{"compound": "AsSe2", "space_group": "C2/m", "method": "r²SCAN+rVV10", "conventional cell volume [Å³]": 323.2, "number of atoms in the cell": 12}
{"compound": "Ta₃Co₂", "space_group": "I4/mmm", "method": "PBEsol", "cell volume (10 atoms) [Å³]": 146.9}
{"compound": "C₁₀H₁₁NO₈Zn", "space_group": "P2₁", "method": "r²SCAN+rVV10", "unit cell volume (62 atoms) [Å³]": 531.3}
{"compound": "Ca2BiTaO6", "space_group": "P4/mmm", "method": "PBE", "unit cell volume (Z = 1) [Å³]": 152.5, "volume per atom [Å³]": 15.25}
{"compound": "RaYCuSe₃", "space_group": "Cmcm", "method": "r²SCAN", "unit cell volume (24 atoms) [Å³]": 644.2}
{"compound": "Ca2Pd", "space_group": "I4/mmm", "method": "r²SCAN", "unit cell volume (Z = 2) [Å³]": 170.5}
{"compound": "Cu₄CoSnSiS₇", "space_group": "P1", "method": "PET-OMat-S+D3(BJ) (machine-learned potential)", "remark": "not the ground state", "cell volume (Z = 1) [Å³]": 254.0, "volume per atom [Å³]": 18.14}
{"compound": "SnSi₄C₅", "space_group": "I-4m2", "method": "vdW-DF-C09", "unit-cell volume (20 atoms) [Å³]": 231.6}
{"compound": "Co₂Ag₃", "space_group": "R-3m", "method": "HSE06", "remark": "doubtful: it relaxed to a cell whose proportions differ from the given one's by over 8%", "unit cell volume (hexagonal axes, 15 atoms) [Å³]": 240.6}
{"compound": "CoPt", "space_group": "Pm-3m", "method": "MACE-MPA-0 (machine-learned potential)", "cell volume V (2 atoms) [Å³]": 27.42, "volume per atom [Å³]": 13.71}
{"compound": "SnCd₃STe₃", "space_group": "P3m1", "method": "SevenNet-0 (machine-learned potential)", "volume of the conventional unit cell [Å³]": 281.8, "number of atoms in the cell": 8}
{"compound": "NaAcS₂", "space_group": "I4₁/amd", "method": "r²SCAN", "cell volume [Å³]": 444.3, "number of atoms in the cell": 16, "volume per atom [Å³]": 27.77}
{"compound": "AgCuAl2Se2Te2", "space_group": "C2", "method": "HSE06", "cell volume [Å³]": 418.7, "number of atoms in the cell": 16}
{"compound": "fluorite-type BaF₂", "method": "PBE", "conventional cell volume (12 atoms) [Å³]": 243.8}
{"compound": "Mg₂CoZnCu₂", "space_group": "C2/m", "method": "HSE06", "volume of the conventional unit cell [Å³]": 172.5, "number of atoms in the cell": 12, "volume per atom [Å³]": 14.37}
{"compound": "Ba2CuH6", "space_group": "I4/mmm", "method": "MACE-MPA-0 (machine-learned potential)", "volume of the conventional unit cell (Z = 2) [Å³]": 246.5}
{"compound": "Se", "space_group": "Cmme", "method": "HSE06+D3", "unit cell volume [Å³]": 251.0, "number of atoms in the cell": 8, "volume per atom [Å³]": 31.37}
{"compound": "Ba₂Sr₃Ca₄", "space_group": "C2/m", "method": "MACE-MPA-0 (machine-learned potential)", "cell volume V [Å³]": 919.2, "number of atoms in the cell": 18}
{"compound": "NbMoV₈Si₆", "space_group": "I-42m", "method": "r²SCAN", "unit cell volume [Å³]": 429.7, "number of atoms in the cell": 32}
{"compound": "KAg₂YCl₆", "space_group": "R-3", "method": "SevenNet-l3i5 (machine-learned potential)", "unit cell volume (hexagonal axes) [Å³]": 938.6, "number of formula units Z": 3, "volume per atom [Å³]": 31.29}
{"compound": "α-SnO", "space_group": "P4/nmm", "method": "PBE+D3(BJ)", "unit cell volume [Å³]": 69.93, "number of atoms in the cell": 4}
{"compound": "Zn4Cu3Ag", "space_group": "R-3m", "method": "LDA", "cell volume V (hexagonal axes) [Å³]": 307.5, "number of formula units Z": 3}
{"compound": "MgAl2S4", "space_group": "P4122", "method": "r²SCAN+rVV10", "unit cell volume (Z = 4) [Å³]": 515.2, "volume per atom [Å³]": 18.40}
{"compound": "BaAl2ZrS6", "space_group": "I-42m", "method": "PBE", "unit-cell volume (Z = 2) [Å³]": 404.6}
{"compound": "CuAl2-type Fe₂B", "method": "PBE+D3", "volume of the unit cell [Å³]": 104.9, "number of atoms in the cell": 12}
{"compound": "LaBi2O6", "space_group": "P-31m", "method": "r²SCAN", "unit-cell volume (9 atoms) [Å³]": 144.3, "volume per atom [Å³]": 16.03}
{"compound": "Mg₁₀GaBi", "space_group": "C2", "method": "vdW-DF-C09", "cell volume V [Å³]": 544.7, "number of atoms in the cell": 24}
{"compound": "Na3BN2", "space_group": "Immm", "method": "r²SCAN", "volume of the unit cell [Å³]": 162.4, "number of atoms in the cell": 12}
{"compound": "LaIrSb₂", "space_group": "Cmmm", "method": "r²SCAN+rVV10", "volume of the conventional unit cell (8 atoms) [Å³]": 201.7}
{"compound": "Ca₂WO₅", "space_group": "C2", "method": "r²SCAN", "unit cell volume (Z = 2) [Å³]": 240.5, "volume per atom [Å³]": 15.03}
{"compound": "LiBeSb", "space_group": "P4/nmm", "method": "PBEsol", "cell volume V (6 atoms) [Å³]": 105.4}
{"compound": "Hf6FeTe2", "space_group": "P-62m", "method": "r²SCAN", "cell volume V [Å³]": 183.4, "number of atoms in the cell": 9}